Simulation summary

Compound & Space group & Theory & Result \\
\hline
BiAg$_3$Se$_3$ & R-3, No. 148 & r²SCAN+rVV10 & main component V$_{zz}$ of the EFG tensor at Se -7.95 ×10²¹ V/m²; selenium electric field gradient (EFG) asymmetry parameter 0.22 \\
Ca2AsN3 & Cmce & r²SCAN & main component V$_{zz}$ of the EFG tensor at As -9.59 ×10²¹ V/m²; arsenic electric field gradient (EFG) asymmetry parameter 0.77; magnitude of the As quadrupole coupling constant 72.1 MHz; highest As NQR frequency 39.4 MHz \\
IrRuYSi$_2$ & I-4m2, No. 119 & r²SCAN & main component V$_{zz}$ of the EFG tensor at Y -6.41 ×10²¹ V/m²; yttrium electric field gradient (EFG) asymmetry parameter 0.00; ruthenium electric field gradient (EFG) asymmetry parameter 0.00 \\
Ag3Zn3Ga2 & C2/m & r²SCAN & main component V$_{zz}$ of the EFG tensor at Ga -3.80 ×10²¹ V/m²; gallium electric field gradient (EFG) asymmetry parameter 0.59; magnitude of the Ga quadrupole coupling constant 15.7 MHz; highest Ga NQR frequency 8.30 MHz \\
Tutton salt Tl$_2$Mn(SO$_4$)$_2$·6H$_2$O & - & r²SCAN+U+rVV10 & main component V$_{zz}$ of the EFG tensor at S -0.88 ×10²¹ V/m²; sulfur electric field gradient (EFG) asymmetry parameter 0.54; magnitude of the S quadrupole coupling constant 1.48 MHz; highest S NQR frequency 0.775 MHz \\
Zr$_3$C$_2$P & P6$_3$/mmc, No. 194 & r²SCAN & main component V$_{zz}$ of the EFG tensor at C 0.34 ×10²¹ V/m²; carbon electric field gradient (EFG) asymmetry parameter 0.00; main component V$_{zz}$ of the EFG tensor at P -1.17 ×10²¹ V/m²; phosphorus electric field gradient (EFG) asymmetry parameter 0.00 \\
AgCa$_2$Ge$_2$Si & Fmmm, No. 69 & r²SCAN & main component V$_{zz}$ of the EFG tensor at Si 2.02 ×10²¹ V/m²; silicon electric field gradient (EFG) asymmetry parameter 0.08 \\
In$_3$O$_2$F$_5$ & Pnma, No. 62 & r²SCAN & main component V$_{zz}$ of the EFG tensor at O -2.32 ×10²¹ V/m²; oxygen electric field gradient (EFG) asymmetry parameter 0.85; magnitude of the O quadrupole coupling constant 1.43 MHz; highest O NQR frequency 0.389 MHz \\
C12H8Cl2N4Pd & P21/c & r²SCAN+rVV10 & main component V$_{zz}$ of the EFG tensor at Cl 18.4 ×10²¹ V/m²; chlorine electric field gradient (EFG) asymmetry parameter 0.04; magnitude of the Cl quadrupole coupling constant 36.3 MHz; highest Cl NQR frequency 18.2 MHz \\
PbCs$_2$Br$_3$Cl & Immm, No. 71 & r²SCAN+rVV10 & main component V$_{zz}$ of the EFG tensor at Cs -2.37 ×10²¹ V/m²; cesium electric field gradient (EFG) asymmetry parameter 0.21; magnitude of the Cs quadrupole coupling constant 0.196 MHz; highest Cs NQR frequency 0.042 MHz; main component V$_{zz}$ of the EFG tensor at Pb 5.62 ×10²¹ V/m²; lead electric field gradient (EFG) asymmetry parameter 0.88 \\
C$_{32}$H$_{16}$F$_{12}$N$_6$O$_4$S$_8$Zn & P-1, No. 2 & r²SCAN+rVV10 & main component V$_{zz}$ of the EFG tensor at Zn 2.79 ×10²¹ V/m²; zinc electric field gradient (EFG) asymmetry parameter 0.34; magnitude of the Zn quadrupole coupling constant 8.22 MHz; highest Zn NQR frequency 2.41 MHz \\
SrZn2AlGe & I4mm & r²SCAN & main component V$_{zz}$ of the EFG tensor at Sr 2.07 ×10²¹ V/m²; strontium electric field gradient (EFG) asymmetry parameter 0.00; magnitude of the Sr quadrupole coupling constant 15.3 MHz; highest Sr NQR frequency 2.55 MHz; main component V$_{zz}$ of the EFG tensor at Zn -3.64 ×10²¹ V/m²; zinc electric field gradient (EFG) asymmetry parameter 0.06 \\
BeCdS$_2$ & Pna2$_1$, No. 33 & r²SCAN & main component V$_{zz}$ of the EFG tensor at Cd 2.42 ×10²¹ V/m²; cadmium electric field gradient (EFG) asymmetry parameter 0.61; main component V$_{zz}$ of the EFG tensor at Be 0.035 ×10²¹ V/m²; beryllium electric field gradient (EFG) asymmetry parameter 0.27; magnitude of the Be quadrupole coupling constant 0.045 MHz; highest Be NQR frequency 0.023 MHz \\
Ti3NbB4 & Pm & r²SCAN & main component V$_{zz}$ of the EFG tensor at Nb 5.34 ×10²¹ V/m²; niobium electric field gradient (EFG) asymmetry parameter 0.51; magnitude of the Nb quadrupole coupling constant 41.3 MHz; highest Nb NQR frequency 6.74 MHz \\
PtCe$_2$P$_2$O & C2/m, No. 12 & r²SCAN & main component V$_{zz}$ of the EFG tensor at O 0.46 ×10²¹ V/m²; oxygen electric field gradient (EFG) asymmetry parameter 0.88; magnitude of the O quadrupole coupling constant 0.288 MHz; highest O NQR frequency 0.078 MHz \\
Na4ScNp3S8 & R-3m & r²SCAN & main component V$_{zz}$ of the EFG tensor at Sc 0.144 ×10²¹ V/m²; scandium electric field gradient (EFG) asymmetry parameter 0.00; magnitude of the Sc quadrupole coupling constant 0.764 MHz; highest Sc NQR frequency 0.164 MHz \\
TeSeO & P2$_1$/m, No. 11 & r²SCAN+rVV10 & main component V$_{zz}$ of the EFG tensor at Te -31.5 ×10²¹ V/m²; tellurium electric field gradient (EFG) asymmetry parameter 0.15; main component V$_{zz}$ of the EFG tensor at Se -40.3 ×10²¹ V/m²; selenium electric field gradient (EFG) asymmetry parameter 0.26; main component V$_{zz}$ of the EFG tensor at O 11.1 ×10²¹ V/m²; oxygen electric field gradient (EFG) asymmetry parameter 0.45 \\
Nb$_3$TeBr$_3$Cl$_4$ & P3m1, No. 156 & r²SCAN+rVV10 & main component V$_{zz}$ of the EFG tensor at Nb -8.28 ×10²¹ V/m²; niobium electric field gradient (EFG) asymmetry parameter 0.12; magnitude of the Nb quadrupole coupling constant 64.0 MHz; highest Nb NQR frequency 10.7 MHz; main component V$_{zz}$ of the EFG tensor at Te -2.60 ×10²¹ V/m²; tellurium electric field gradient (EFG) asymmetry parameter 0.00 \\
AlCuAg$_2$Te$_4$ & I-4, No. 82 & r²SCAN+rVV10 & main component V$_{zz}$ of the EFG tensor at Cu -0.11 ×10²¹ V/m²; copper electric field gradient (EFG) asymmetry parameter 0.00; magnitude of the Cu quadrupole coupling constant 0.603 MHz; highest Cu NQR frequency 0.301 MHz; main component V$_{zz}$ of the EFG tensor at Al -0.09 ×10²¹ V/m²; aluminum electric field gradient (EFG) asymmetry parameter 0.00 \\
C$_{18}$H$_{14}$N$_2$O$_4$ & P-1, No. 2 & r²SCAN+rVV10 & main component V$_{zz}$ of the EFG tensor at N -7.69 ×10²¹ V/m²; nitrogen electric field gradient (EFG) asymmetry parameter 0.23; magnitude of the N quadrupole coupling constant 3.80 MHz; highest N NQR frequency 3.07 MHz \\
SnAg$_2$TlCl$_8$ & P-1, No. 2 & r²SCAN+rVV10 & main component V$_{zz}$ of the EFG tensor at Tl -22.3 ×10²¹ V/m²; thallium electric field gradient (EFG) asymmetry parameter 0.70; main component V$_{zz}$ of the EFG tensor at Ag -5.19 ×10²¹ V/m²; silver electric field gradient (EFG) asymmetry parameter 0.23; main component V$_{zz}$ of the EFG tensor at Sn 1.03 ×10²¹ V/m²; tin electric field gradient (EFG) asymmetry parameter 0.95 \\
CoCO$_3$ & Cmcm, No. 63 & r²SCAN+U & main component V$_{zz}$ of the EFG tensor at Co 9.59 ×10²¹ V/m²; cobalt electric field gradient (EFG) asymmetry parameter 0.10; magnitude of the Co quadrupole coupling constant 97.4 MHz; highest Co NQR frequency 20.8 MHz; main component V$_{zz}$ of the EFG tensor at C 2.97 ×10²¹ V/m²; carbon electric field gradient (EFG) asymmetry parameter 0.08 \\
Dy2InGe2 & P4/mbm & r²SCAN & main component V$_{zz}$ of the EFG tensor at In -7.69 ×10²¹ V/m²; indium electric field gradient (EFG) asymmetry parameter 0.00; magnitude of the In quadrupole coupling constant 144 MHz; highest In NQR frequency 23.9 MHz; main component V$_{zz}$ of the EFG tensor at Ge -11.4 ×10²¹ V/m²; germanium electric field gradient (EFG) asymmetry parameter 0.16 \\
RbKAl2Br8 & R-3 & r²SCAN+rVV10 & main component V$_{zz}$ of the EFG tensor at Rb -1.80 ×10²¹ V/m²; rubidium electric field gradient (EFG) asymmetry parameter 0.00; magnitude of the Rb quadrupole coupling constant 5.82 MHz; highest Rb NQR frequency 2.91 MHz; main component V$_{zz}$ of the EFG tensor at K -0.028 ×10²¹ V/m²; potassium electric field gradient (EFG) asymmetry parameter 0.00 \\